{"compound": "rhombohedral SSe2Zr3", "space_group": "R32, no. 155", "method": "OFR2", "ΔE_mix vs. P-6m2 ZrS and P-6m2 ZrSe [meV atom⁻¹]": 18.39}